First-principles data

When SrMgAu2Ga2 (space group P-3m1) is calculated with PET-OMat-S (machine-learned potential), the unit cell volume is 131.3 Å³ and the number of formula units Z is 1. When tetragonal Mg4SiGe (space group P4/mmm) is calculated with DFT-PBE, the volume of the unit cell is 130.6 Å³, the number of atoms in the cell is 6 and the volume per atom is 21.76 Å³. When Mg2Ir5AlB2 (space group P4/mbm) is calculated with DFT-r2SCAN, the volume of the unit cell is 256.8 Å³ and the number of atoms in the cell is 20. We ran DFT-r2SCAN on tetragonal V-Ru compound V2Ru (space group I4/mmm) and found that its unit cell volume (Z = 2) is 79.14 Å³. We ran rVV10 on CsCl-type zirconium cobalt and found that its conventional cell volume (2 atoms) is 33.12 Å³. When orthorhombic CaAlO4B (space group Ccc2) is calculated with DFT-r2SCAN, the cell volume V is 723.5 Å³ and the number of atoms in the cell is 56. When Ga2STe2 (space group Imm2) is calculated with HISS, the volume of the unit cell is 288.1 Å³ and the number of atoms in the cell is 10. When trigonal nickel indium tin antimonide Ni4In3Sn2Sb (space group P3m1) is calculated with DFT-r2SCAN, the unit cell volume is 186.5 Å³ and the number of atoms in the cell is 10. When cubic argentous oxide (space group Fm-3m) is calculated with DFT-r2SCAN, the unit cell volume is 186.4 Å³ and the number of atoms in the cell is 12. When orthorhombic SnGeSi2O8 (space group Cmmm) is calculated with rigid-ion Morse (force field), the volume of the unit cell is 226.9 Å³, the number of atoms in the cell is 24 and the volume per atom is 9.453 Å³. When Co2Si (space group I4/mmm) is calculated with PET-OMat-S (machine-learned potential), the volume of the conventional unit cell (Z = 2) is 64.20 Å³. When tetragonal Sr-La-Pt compound SrLa4Pt4 (space group I4/m) is calculated with SevenNet-l3i5 (machine-learned potential), the cell volume V is 572.5 Å³ and the number of atoms in the cell is 18.